r2SCAN+D3(BJ)-ATM predicts that Cu2HfSe3 (space group P21/m) has a volume of the conventional unit cell (Z = 2) of 259.2 Å³. PET-MAD-S 1.6 (machine-learned potential) predicts that Be2Zn2STe3 (space group R3m) has a cell volume V (hexagonal axes) of 558.5 Å³ and a number of formula units Z of 3. r2SCAN+U predicts that LiMn2CrO6 (space group R3, no. 146) has a volume of the unit cell (hexagonal axes) of 278.4 Å³ and a number of atoms in the cell of 30. DFT (PBE) gives Li3PbC2 (space group Imm2, no. 44) a conventional cell volume of 414.6 Å³, a number of atoms in the cell of 24 and a volume per atom of 17.28 Å³. r2SCAN meta-GGA gives WNi2 (space group Immm) a unit cell volume of 72.65 Å³ and a number of formula units Z of 2. PET-MAD-S 1.6 (machine-learned potential) predicts that SnSiO4 (space group C222_1, no. 20) has a volume of the conventional unit cell of 392.1 Å³, a number of formula units Z of 4 and a volume per atom of 16.34 Å³. PBE+D3(BJ) predicts that NbWMoS6 (space group Cm) has a conventional cell volume (18 atoms) of 314.5 Å³. r2SCAN meta-GGA gives Ti4N (space group Cmmm) a unit cell volume (Z = 2) of 145.8 Å³. B1WC gives Hg2SnGeAs2P2 (space group C2, no. 5) a conventional cell volume of 394.5 Å³ and a number of atoms in the cell of 16. DFT (PBEsol) predicts that Al2Ir (space group P4/mmm, no. 123) has a unit cell volume (3 atoms) of 50.62 Å³ and a volume per atom of 16.87 Å³. PET-MAD-S 1.6 (machine-learned potential) gives RbBrF2 (space group P6_3/mmc, no. 194) a unit cell volume (Z = 2) of 216.0 Å³. MACE-MPA-0 (machine-learned potential) predicts that BaVO3 (space group Pm-3m, no. 221) has a conventional cell volume (Z = 1) of 64.39 Å³.